Within PET-OMat-S (machine-learned potential), RhCu₇ (P-6m2, no. 187) is found to have a C44 of 9.50 GPa, a Poisson's ratio (Voigt–Reuss–Hill average) of 0.406, a longitudinal sound speed in the polycrystalline material of 4.407 km s⁻¹, an aggregate shear-wave velocity VS of 1.754 km s⁻¹ and a Debye characteristic temperature from elastic data of 249.0 K.

Mg₂CdCo₄O₇ (R3m, no. 160) was studied in MACE-MPA-0 (machine-learned potential), where its C44 equals 32.36 GPa, its Poisson's ratio (Voigt–Reuss–Hill average) equals 0.363, its longitudinal sound speed in the polycrystalline material equals 6.223 km s⁻¹, its aggregate shear-wave velocity VS equals 2.884 km s⁻¹ and its Debye characteristic temperature from elastic data equals 412.9 K.

Within LDA, Rb₂TeCl₆ (I4/m, no. 87) is found to have a C44 of 11.22 GPa, a highest Γ-point phonon frequency of the simulation cell of 295.0 1/cm, a Poisson's ratio (Voigt–Reuss–Hill average) of 0.314, a longitudinal sound speed in the polycrystalline material of 3.149 km s⁻¹, an aggregate shear-wave velocity VS of 1.639 km s⁻¹ and a Debye characteristic temperature from elastic data of 181.9 K.

Mg2FeCu3 (R-3m) was studied in PET-OMat-S (machine-learned potential) (remark: not the ground state), where its C44 equals 31.83 GPa, its Poisson's ratio (Voigt–Reuss–Hill average) equals 0.311, its longitudinal sound speed in the polycrystalline material equals 5.014 km s⁻¹, its aggregate shear-wave velocity VS equals 2.627 km s⁻¹ and its Debye characteristic temperature from elastic data equals 357.8 K.

Within PET-OMat-S (machine-learned potential), Co₂NiAl₂ (R3m, no. 160) is found to have a C44 of 64.36 GPa, a Poisson's ratio (Voigt–Reuss–Hill average) of 0.321, a longitudinal sound speed in the polycrystalline material of 6.110 km s⁻¹, an aggregate shear-wave velocity VS of 3.136 km s⁻¹ and a Debye characteristic temperature from elastic data of 459.8 K.

Within PET-OMat-S (machine-learned potential), ScCuOS (P4/nmm, no. 129) is found to have a C44 of 2.79 GPa, a Poisson's ratio (Voigt–Reuss–Hill average) of 0.404, a longitudinal sound speed in the polycrystalline material of 5.124 km s⁻¹, an aggregate shear-wave velocity VS of 2.053 km s⁻¹ and a Debye characteristic temperature from elastic data of 288.7 K.

Sc₃Sn (Pm-3m, no. 221) (lattice fixed to that of Ti₃Sn) was studied in PBEsol, where its C44 equals 90.92 GPa, its Poisson's ratio (Voigt–Reuss–Hill average) equals 0.326, its longitudinal sound speed in the polycrystalline material equals 6.227 km s⁻¹, its aggregate shear-wave velocity VS equals 3.166 km s⁻¹ and its Debye characteristic temperature from elastic data equals 407.9 K.

ScRh₂NiB (P4/mmm, no. 123) was studied in MACE-MPA-0 (machine-learned potential), where its C44 equals 40.06 GPa, its Poisson's ratio (Voigt–Reuss–Hill average) equals 0.338, its longitudinal sound speed in the polycrystalline material equals 5.719 km s⁻¹, its aggregate shear-wave velocity VS equals 2.828 km s⁻¹ and its Debye characteristic temperature from elastic data equals 399.1 K.

Within SevenNet-0 (machine-learned potential), MgHf₂C (R-3m, no. 166) is found to have a C44 of 18.45 GPa, a Poisson's ratio (Voigt–Reuss–Hill average) of 0.339, a longitudinal sound speed in the polycrystalline material of 3.901 km s⁻¹, an aggregate shear-wave velocity VS of 1.927 km s⁻¹ and a Debye characteristic temperature from elastic data of 243.1 K.

Rb2TiWN4 (I-4) was studied in PBEsol (remark: doubtful: the cell is unstable against strain in DFT), where its C44 equals 0.86 GPa and its Poisson's ratio (Voigt–Reuss–Hill average) equals 0.411.

Within PET-OMat-S (machine-learned potential), Ta₄Pt₅ (I4/mmm, no. 139) is found to have a C44 of 113.6 GPa, a Poisson's ratio (Voigt–Reuss–Hill average) of 0.353, a longitudinal sound speed in the polycrystalline material of 4.166 km s⁻¹, an aggregate shear-wave velocity VS of 1.984 km s⁻¹ and a Debye characteristic temperature from elastic data of 260.7 K.

CaNi4Ge6 (I-42m) was studied in MACE-MPA-0 (machine-learned potential), where its C44 equals 45.47 GPa, its Poisson's ratio (Voigt–Reuss–Hill average) equals 0.341, its longitudinal sound speed in the polycrystalline material equals 4.701 km s⁻¹, its aggregate shear-wave velocity VS equals 2.309 km s⁻¹ and its Debye characteristic temperature from elastic data equals 305.9 K.

Within SevenNet-0 (machine-learned potential), Ag₈SeF₆ (R-3, no. 148) is found to have a C44 of 17.15 GPa, a Poisson's ratio (Voigt–Reuss–Hill average) of 0.393, a longitudinal sound speed in the polycrystalline material of 3.063 km s⁻¹, an aggregate shear-wave velocity VS of 1.285 km s⁻¹ and a Debye characteristic temperature from elastic data of 171.9 K.

In₅N₄Sb (R3m, no. 160) was studied in MACE-MPA-0 (machine-learned potential), where its C44 equals 10.60 GPa, its Poisson's ratio (Voigt–Reuss–Hill average) equals 0.324, its longitudinal sound speed in the polycrystalline material equals 3.618 km s⁻¹, its aggregate shear-wave velocity VS equals 1.845 km s⁻¹ and its Debye characteristic temperature from elastic data equals 225.2 K.

Within PET-MAD-S 1.6 (machine-learned potential), MgZn₄Te₄S (I-4, no. 82) is found to have a C44 of 30.65 GPa, a Poisson's ratio (Voigt–Reuss–Hill average) of 0.298, a longitudinal sound speed in the polycrystalline material of 3.950 km s⁻¹, an aggregate shear-wave velocity VS of 2.120 km s⁻¹ and a Debye characteristic temperature from elastic data of 234.0 K.

Within PET-OMAD-S (machine-learned potential), InGa₅BSb₇ (R3m, no. 160) is found to have a C44 of 21.27 GPa, a Poisson's ratio (Voigt–Reuss–Hill average) of 0.289, a HV (empirical estimate) of 3.744 GPa, a longitudinal sound speed in the polycrystalline material of 3.838 km s⁻¹, an aggregate shear-wave velocity VS of 2.089 km s⁻¹ and a Debye characteristic temperature from elastic data of 229.3 K.